Simulation summary

Calculations on tetragonal Ba2IrO4 (I4/mmm) with r²SCAN yield a heat of formation of -2.13 eV atom⁻¹.